r²SCAN+rVV10 run on BaSiAs3 in P1 finished: mean Bader basin volume (Ba) = 28.8 Å³, mean Bader basin volume (Si) = 13.1 Å³, mean Bader basin volume (As) = 31.8 Å³
r²SCAN+rVV10 run on C₁₁H₉CuIN₃O in P1̄ finished: volume = 11.7 Å³/atom
optB88-vdW run on Sr6Pt2Au in P-31m finished: formation energy = -0.69 eV/atom
r²SCAN run on ScGaO₃ in C2/c finished: gap slope with pressure = 34.5 meV/GPa, calculated gap slope with log volume = -5.73 eV, calculated least direct gap slope with log volume = -5.57 eV, hydrostatic bulk modulus = 166 GPa
r²SCAN run on FeCo₂Pt₈ in C2/m finished: field gradient Vzz (Fe) = -1.07 ×10²¹ V/m², field gradient Vzz (Co) = -4.72 ×10²¹ V/m², quadrupole coupling size (Co) = 47.9 MHz, highest NQR line (Co) = 10.2 MHz
r²SCAN run on Sc₅ZrRu₄ in P4/mmm, 99Ru Mössbauer resonance finished: mean isomer shift against Ru metal = -0.10 mm/s
HSE run on Ca₆Si₂O in P2₁/c finished: calculated band gap = 0.77 eV
r²SCAN run on MgHf₄In₅ in P4/mmm finished: interband ε2 (0.5 eV) = 68, interband ε2 (0.75 eV) = 39, interband ε2 (1 eV) = 28, interband ε2 (1.25 eV) = 25, interband ε2 (1.5 eV) = 21, interband ε2 (2 eV) = 21
r²SCAN+DMFT at 600 K with a fixed double counting run on WFeB in Pnma, double counting: fixed, kelvin: 600 finished: magnetic ions' share of the states at the poorer edge of the gap by DMFT, taken as 0 if there is no gap or a wide band sets it = 0.00 %
r²SCAN run on Na₂MgGeO₄ in Pc, (2 3 0) face (remark: may be polar) finished: surface energy = 0.93 J/m2
r²SCAN+rVV10 run on Li (100) deposited on TiO₂ (100) [P4₂/mnm] finished: shortest distance across = 1.81 Å, interface dipole = -2.37 eV
GW (G0W0@r²SCAN) run on Mg₂NbNi₃Sb₃ in Cc finished: quasiparticle weight at valence top = 0.72, quasiparticle weight at conduction bottom = 0.70